{"formula": "PrCuAl3", "sg": "No. 107", "case": "partner: Al(111), face: (1 1 2)", "xc": "PBEsol", "work of adhesion to Al(111) (PBEsol) [J m-2]": 2.05, "wetting ratio Wad/2γ with Al(111) (PBEsol)": 1.048}